SrCaSi$_2$P$_4$ in I$\bar{4}$ by r2SCAN+rVV10 → unit cell volume (16 atoms) 352.5 Å³
Ga2AlSbAs2 in Imm2 by DFT (PBE) → unit cell volume 309.2 Å³, number of formula units Z 2
Si-II by r2SCAN meta-GGA → unit cell volume 60.90 Å³, number of atoms in the cell 4, volume per atom 15.22 Å³
GaP in P4$_2$/mnm by PET-MAD-S 1.6 (machine-learned potential) → unit cell volume 170.3 Å³, number of atoms in the cell 8, volume per atom 21.29 Å³
BaSc4ReOsSb in Cmcm by r2SCAN+rVV10 → unit cell volume 764.2 Å³, number of formula units Z 4
BCl$_3$ in P6$_3$/m by r2SCAN+rVV10 → unit cell volume (8 atoms) 198.4 Å³, volume per atom 24.80 Å³
YbHOSe in P2$_1$/m by DFT (PBEsol) → unit cell volume (8 atoms) 123.2 Å³
Zn$_3$PI$_3$ in P3$_1$ by r2SCAN+rVV10 → unit cell volume (Z = 3) 615.7 Å³, volume per atom 29.32 Å³
CsRb3Ni2O4 in Amm2 by SevenNet-l3i5 (machine-learned potential) → unit cell volume (20 atoms) 494.9 Å³, volume per atom 24.74 Å³
AgHg$_2$InSe$_2$S$_2$ in Fmm2 by r2SCAN meta-GGA → unit cell volume 863.5 Å³, number of formula units Z 4
CuAsTe in Pbcn by r2SCAN meta-GGA → unit cell volume 1782 Å³, number of atoms in the cell 72
ZrS$_2$ in R$\bar{3}$m by DFT-LDA → unit cell volume (hexagonal axes, 9 atoms) 195.4 Å³, volume per atom 21.71 Å³
Al$_2$InB$_3$Sb$_5$As in P1 by r2SCAN meta-GGA → unit cell volume (12 atoms) 281.5 Å³, volume per atom 23.46 Å³
Cu$_3$PAs in Pmm2 by DFT (PBE) → unit cell volume (5 atoms) 83.14 Å³
KMgCuTe$_2$ in P2/c by DFT (PBEsol) → unit cell volume 304.0 Å³, number of atoms in the cell 10
CeSnS$_4$ in P4/mmm by MS1 → unit cell volume (6 atoms) 138.7 Å³
VGeO$_2$ in R$\bar{3}$m by DFT (PBEsol) (remark: doubtful) → unit cell volume (hexagonal axes, 12 atoms) 133.7 Å³
SiPdGe in P31m by DFT (PBE) → unit cell volume (9 atoms) 151.1 Å³
Hf$_6$Hg$_4$C$_5$ in P$\bar{3}$m1 by DFT (PBEsol) → unit cell volume 241.5 Å³, number of atoms in the cell 15
In$_3$BiSb$_2$S$_6$ in Cm by r2SCAN+rVV10 → unit cell volume (24 atoms) 626.3 Å³
CsCl-type CsBr by PET-MAD-S 1.6 (machine-learned potential) → unit cell volume 80.87 Å³, number of formula units Z 1
KGaGeTe$_4$ in I$\bar{4}$ by r2SCAN meta-GGA → unit cell volume 530.9 Å³, number of atoms in the cell 14, volume per atom 37.92 Å³
DyAgSe$_2$ in R$\bar{3}$m by DFT (PBEsol) → unit cell volume (hexagonal axes, 12 atoms) 273.2 Å³
LiCaOF in P4/nmm by r2SCAN meta-GGA → unit cell volume (Z = 2) 88.40 Å³, volume per atom 11.05 Å³